| Formula | Case | Functional | Remark | Result |
|---|---|---|---|---|
| Mg in place of Ga or In at the interface of In0.5Ga0.5P on GaAs(001) | 1.56×10¹⁴ per cm² | r2SCAN | - | energy relative to the main interface site (in place of In, in the interior of In0.5Ga0.5P) 0.27 eV; energy relative to the main interface site (in place of Ga, in the interior of In0.5Ga0.5P) 0.13 eV |
| S in place of N at the interface of Pt(311) on GaN(10-10) | 2.02×10¹⁴ per cm² | r2SCAN | a lone dopant may differ; an idealized interface; this method failed its lab check on Si and Ge | energy relative to the main interface site (in place of N, in the interior of GaN) 2.64 eV; energy relative to the main interface site (in place of N, in the sixth atomic layer of GaN) 2.15 eV; energy relative to the main interface site (in place of N, in the third atomic layer of GaN) 0.98 eV; energy relative to the main interface site (in place of N, in the second atomic layer of GaN) 0.89 eV; energy relative to the main interface site (in place of N, in the first atomic layer of GaN) 0.00 eV |
| C in place of Ge or Si at the interface of Ge on Si(110) | 1.59×10¹⁴ per cm² | r2SCAN | - | energy relative to the main interface site (in place of Si, in the interior of Si) 0.07 eV; energy relative to the main interface site (in place of Si, in the fifth atomic layer of Si) 0.07 eV; energy relative to the main interface site (in place of Si, in the third atomic layer of Si) 0.06 eV; energy relative to the main interface site (in place of Si, in the second atomic layer of Si) 0.00 eV; energy relative to the main interface site (in place of Si, in the first atomic layer of Si) 0.07 eV; energy relative to the main interface site (in place of Ge, in the first atomic layer of Ge) 0.25 eV |
| Ge on (110) Si with B substitution for either Ge or Si at the interface | sheet concentration of 1.59×10¹⁴ atoms/cm² | HSE06 | - | energy relative to the main interface site (in place of Si, in the interior of Si) 0.47 eV; energy relative to the main interface site (in place of Ge, in the first atomic layer of Ge) 0.06 eV; energy relative to the main interface site (in place of Ge, in the second atomic layer of Ge) 0.00 eV; energy relative to the main interface site (in place of Ge, in the interior of Ge) -0.14 eV |
| P in place of As at the interface of TiN(001) on In0.5Ga0.5As(001) | 1.44×10¹⁴ per cm² | r2SCAN | an idealized interface; this method failed its lab check on Si and Ge | energy relative to the main interface site (in place of As, in the interior of In0.5Ga0.5As) 0.10 eV; energy relative to the main interface site (in place of As, in the seventh atomic layer of In0.5Ga0.5As) 0.08 eV; energy relative to the main interface site (in place of As, in the third atomic layer of In0.5Ga0.5As) 0.00 eV; energy relative to the main interface site (in place of As, in the first atomic layer of In0.5Ga0.5As) 0.24 eV |
| Sn in place of Ge or Si at the interface of Si0.75Ge0.25 on Si(001) | 1.69×10¹⁴ per cm² | r2SCAN | the alloy is an ordered stand-in | energy relative to the main interface site (in place of Si, in the interior of Si) 0.02 eV; energy relative to the main interface site (in place of Si, in the sixth atomic layer of Si) 0.02 eV; energy relative to the main interface site (in place of Si, in the third atomic layer of Si) 0.00 eV; energy relative to the main interface site (in place of Si, in the second atomic layer of Si) 0.00 eV; energy relative to the main interface site (in place of Si, in the first atomic layer of Si) 0.03 eV; energy relative to the main interface site (in place of Si, in the first atomic layer of Si0.75Ge0.25) 0.00 eV |
| W segregated on the Ti site at the C49-TiSi₂(010)/Si(001) contact interface | sheet concentration of 1.69×10¹⁴ atoms/cm² | r2SCAN | the contact is strongly strained; an idealized interface; this method failed its lab check | energy relative to the main interface site (as an interstitial, in the interior of Si) 4.11 eV; energy relative to the main interface site (in place of Ti, in the second atomic layer of C49-TiSi2) 0.00 eV; energy relative to the main interface site (in place of Ti, in the interior of C49-TiSi2) 0.91 eV |
| Sb substituting for Ge or Si at the interface of Ge grown on Si₀.₂₅Ge₀.₇₅(001) | sheet concentration of 1.59×10¹⁴ atoms/cm² | HSE06 | the alloy is an ordered stand-in | energy relative to the main interface site (in place of Ge, in the interior of Si0.25Ge0.75) -0.01 eV; energy relative to the main interface site (in place of Ge, in the third atomic layer of Si0.25Ge0.75) 0.00 eV; energy relative to the main interface site (in place of Ge, in the second atomic layer of Si0.25Ge0.75) 0.01 eV; energy relative to the main interface site (in place of Ge, in the interior of Ge) 0.03 eV |